Simulation summary

Compound; Space group; Functional; Mean interband ε2 from 800 to 2500 nm
RhPt6Al; P4/mmm; r2SCAN; 57
HfCuZn2; F-43m, no. 216; r2SCAN; 9.8
Sr2Pd6InSb; C2/m, no. 12; r2SCAN; 28
Zr6RhAl2; P-62m, no. 189; r2SCAN; 30
ZrPd12Bi3; P4/mmm, no. 123; r2SCAN; 37
ZnNb2Se4; C2/m, no. 12; r2SCAN; 8.0
Y3RhIn3Ge2; P-62m, no. 189; r2SCAN; 14
AgAu3Ga; P2_1/m, no. 11; r2SCAN; 39
Ta4BTe8; Pbam; r2SCAN+rVV10; 15
LaMgZn2Si2; P-3m1, no. 164; r2SCAN; 21
La2Ga3; Cmcm, no. 63; r2SCAN; 28
antifluorite diberyllium boride; -; r2SCAN; 12
HfRhZn2; Pmmn; r2SCAN; 18
Nb7B4C4; Immm; r2SCAN; 31
Ce5Fe2B6; R-3m, no. 166; r2SCAN; 40
Y8GeAs3Te4; R-3m, no. 166; r2SCAN+rVV10; 2.0